With GFN1-xTB (tight binding), we obtain for tetragonal AlB3N4 (P-4m2) (-1.5% biaxial strain in the (100) plane) a strain energy Es of 7.121 meV per atom and a direction-averaged in-plane stress σip (positive for tension) of -10.82 GPa. With PET-MAD-S 1.6 (machine-learned potential), we obtain for zincblende cadmium selenide (+1.6% biaxial strain in the (001) plane) a strain energy Es of 1.972 meV per atom and a direction-averaged in-plane stress σip (positive for tension) of 0.677 GPa. Calculations on wurtzite lithium iodide (+4.5% shear strain between [11-20] and [0001]) with PBE+SOC yield a strain energy Es of 0.796 meV per atom and a tangential stress of 0.165 GPa. With DFT-PBE, we obtain for tetragonal ordered Cd0.5Hg0.5S (P-4m2) (-1.5% biaxial strain in the (001) plane) a strain energy Es of 1.762 meV per atom and a direction-averaged in-plane stress σip (positive for tension) of -0.681 GPa.